Calculated properties

Mg6InSn12 (R-3, No. 148) by r²SCAN → bulk resistivity times mean free path along the axis where the product is largest 15.4 ×10⁻¹⁶ Ω m²
HgIn8 (I4/mmm) by r²SCAN → bulk resistivity times mean free path along the axis where the product is largest 8.85 ×10⁻¹⁶ Ω m²
CuAgZnGa (P4mm) by r²SCAN → bulk resistivity times mean free path along the axis where the product is largest 9.66 ×10⁻¹⁶ Ω m²
AcCrOSe2 (C2/m) by r²SCAN → bulk resistivity times mean free path along the axis where the product is largest 255 ×10⁻¹⁶ Ω m²
ScRu5Al4 (P4/mmm, No. 123) by r²SCAN → bulk resistivity times mean free path along the axis where the product is largest 12.4 ×10⁻¹⁶ Ω m²
CaPtAs2 (P2/m, No. 10) by r²SCAN → bulk resistivity times mean free path along the axis where the product is largest 90.0 ×10⁻¹⁶ Ω m²
Sb4As3 (R-3m, No. 166) by r2SCAN+rVV10 → bulk resistivity times mean free path along the axis where the product is largest 88.8 ×10⁻¹⁶ Ω m²
Ti2SbSe6 (C2/m, No. 12) by r2SCAN+rVV10 → bulk resistivity times mean free path along the axis where the product is largest 450 ×10⁻¹⁶ Ω m²
calcium monofluoride (P4/nmm, No. 129) by r2SCAN+rVV10 → bulk resistivity times mean free path along the axis where the product is largest 577 ×10⁻¹⁶ Ω m²
Ni7Rh2Pd (P-1) by r²SCAN → bulk resistivity times mean free path along the axis where the product is largest 9.51 ×10⁻¹⁶ Ω m², current spin polarisation P 13 %
Ni2Rh3Pt8 (P-1, No. 2) by r²SCAN → bulk resistivity times mean free path along the axis where the product is largest 10.2 ×10⁻¹⁶ Ω m², current spin polarisation P -14 %
SrMgGa2Al (I-4m2, No. 119) by r²SCAN → bulk resistivity times mean free path along the axis where the product is largest 37.1 ×10⁻¹⁶ Ω m²